Simulation summary

DFT (r2SCAN) run on EuBO3 in P-1 finished: magnetic moment = 6.0 μB per formula unit